Computed values

monoclinic Ag4AuIn (C2/m)
functional: r2SCAN
shear modulus of elasticity: 25.3 GPa
tensile modulus: 70.2 GPa
lateral contraction ratio ν: 0.39
ρ: 11.4 g/cm3
incompressibility K: 104 GPa
AU: 1.9

hexagonal Ag6AuSn (P-6m2)
functional: r2SCAN
shear modulus of elasticity: 28.4 GPa
tensile modulus: 78.0 GPa
lateral contraction ratio ν: 0.37
ρ: 11.1 g/cm3
incompressibility K: 101 GPa
AU: 0.21

Ca2CoRhSn4 (Amm2)
functional: r2SCAN
shear modulus of elasticity: 39.2 GPa
tensile modulus: 97.6 GPa
lateral contraction ratio ν: 0.25
ρ: 6.83 g/cm3
incompressibility K: 62.0 GPa
AU: 0.83

Fe4Ni15Ge (P4/mmm)
functional: r2SCAN
shear modulus of elasticity: 103 GPa
tensile modulus: 266 GPa

Ti3TaPd2 (P4/mmm)
functional: r2SCAN
shear modulus of elasticity: 40.2 GPa
tensile modulus: 111 GPa
lateral contraction ratio ν: 0.38
ρ: 9.12 g/cm3
incompressibility K: 160 GPa
AU: 3.7

rhombohedral Ba3NaO6Sb (R-3c)
functional: r2SCAN
shear modulus of elasticity: 43.7 GPa
tensile modulus: 113 GPa
lateral contraction ratio ν: 0.29
ρ: 5.94 g/cm3
incompressibility K: 90.2 GPa
AU: 0.14

monoclinic La6S3Se2Te (C2/m)
functional: r2SCAN+rVV10
shear modulus of elasticity: 38.3 GPa
tensile modulus: 98.5 GPa
lateral contraction ratio ν: 0.29
ρ: 6.10 g/cm3
incompressibility K: 76.6 GPa
AU: 2.5

MgCo3Ga2 (P4/mmm)
functional: r2SCAN
shear modulus of elasticity: 85.5 GPa
tensile modulus: 203 GPa
lateral contraction ratio ν: 0.19
ρ: 7.55 g/cm3
incompressibility K: 109 GPa
AU: 0.48

tetragonal As2CoLaNi (P4/nmm)
functional: r2SCAN
shear modulus of elasticity: 64.5 GPa
tensile modulus: 166 GPa
lateral contraction ratio ν: 0.29
ρ: 8.05 g/cm3
incompressibility K: 130 GPa
AU: 0.15

CuAsTe (Pnma)
functional: r2SCAN+rVV10
shear modulus of elasticity: 23 GPa
tensile modulus: 61 GPa

NbV3O4(PO4)4 (I4)
functional: r2SCAN+U
shear modulus of elasticity: 44 GPa
tensile modulus: 101 GPa

HoGG garnet
functional: r2SCAN
shear modulus of elasticity: 92.2 GPa
tensile modulus: 237 GPa
lateral contraction ratio ν: 0.28
ρ: 7.51 g/cm3
incompressibility K: 181 GPa
AU: 0.02

Zr3Zn2Ga4 (C2/m)
functional: r2SCAN
shear modulus of elasticity: 78.2 GPa
tensile modulus: 193 GPa
lateral contraction ratio ν: 0.23
ρ: 7.34 g/cm3
incompressibility K: 119 GPa
AU: 0.58

triclinic CrMn3O16P4 (P-1)
functional: r2SCAN+U
shear modulus of elasticity: 63 GPa
tensile modulus: 156 GPa

triclinic C10H10O2 (P-1)
functional: r2SCAN+rVV10
shear modulus of elasticity: 7.3 GPa
tensile modulus: 18.8 GPa
lateral contraction ratio ν: 0.30
ρ: 1.37 g/cm3
incompressibility K: 13.2 GPa
AU: 3.4

rhombohedral CsHo2Te3 (R3m)
functional: r2SCAN
shear modulus of elasticity: 21 GPa
tensile modulus: 52 GPa